{"compound": "hexagonal ZnSiN₂", "space_group": "#187", "method": "RPBE+D3", "cell volume per atom [Å³/atom]": 12}